Computed values

Formula  Symmetry  Theory  Remark  Result
In2Ga5As5Sb2  R3m  GGA-PBEsol  -  cell volume V (hexagonal axes) 1089 Å³; number of atoms in the cell 42
AgY2La2  #139  r²SCAN  -  cell volume V (Z = 2) 312.2 Å³; volume per atom 31.22 Å³
MnCsI3  #221  GGA-PBEsol  -  cell volume V 184.4 Å³; number of formula units Z 1
Cu3Au-type SnPt3  -  MS2  -  cell volume V 64.36 Å³; number of formula units Z 1
TiTeSe  #156  r2SCAN+rVV10  -  cell volume V (Z = 1) 74.37 Å³
IrBrCl2  #12  r2SCAN+rVV10  -  cell volume V 374.9 Å³; number of atoms in the cell 16
TaMnRuGe  F-43m  r²SCAN  -  cell volume V 220.2 Å³; number of formula units Z 4; volume per atom 13.76 Å³
ScYF6  #225  r2SCAN+U  -  cell volume V 589.1 Å³; number of formula units Z 4
Cu16Ta4CdMg3  #215  r²SCAN  -  cell volume V 326.4 Å³; number of formula units Z 1; volume per atom 13.60 Å³
beta-cristobalite-type GeO2  I-42d  r²SCAN  -  cell volume V 192.8 Å³; number of formula units Z 4
Co4Cr3B7  #63  GGA-PBE  -  cell volume V 464.8 Å³; number of formula units Z 4
Hf2Ho2O7  #227  r²SCAN  -  cell volume V (88 atoms) 1128 Å³
TaW7  C2/m  EAM (force field)  -  cell volume V 257.1 Å³; number of formula units Z 2
Sc3GeAs2  #71  r²SCAN  -  cell volume V (12 atoms) 248.0 Å³
CuMg2GeO4  #8  DFT-LDA  -  cell volume V 160.5 Å³; number of formula units Z 2
PbHg4S3Se2  C2/m  GGA-PBEsol  -  cell volume V (Z = 2) 444.3 Å³
UCm4O10  #87  r²SCAN  -  cell volume V 397.2 Å³; number of atoms in the cell 30
ScNi2Si2  I4/mmm  GGA-PBEsol  -  cell volume V 135.4 Å³; number of formula units Z 2
VTi3Zr2C6  #123  GGA-PBEsol  -  cell volume V 128.9 Å³; number of formula units Z 1
Ga2FeSiO6  #2  GGA-PBE  -  cell volume V (Z = 2) 215.4 Å³
In3CdBa  #119  GGA-PBEsol  -  cell volume V (10 atoms) 283.3 Å³
Co4La2Ge3As  #38  GGA-PBEsol  -  cell volume V 331.9 Å³; number of formula units Z 2
ICl  Cmcm  rVV10  doubtful: it relaxed to a cell whose proportions differ from the given one's by over 8%  cell volume V (Z = 4) 270.1 Å³; volume per atom 33.76 Å³
TaNb3As2Bi2  Cm  GGA-PBEsol  -  cell volume V (16 atoms) 314.6 Å³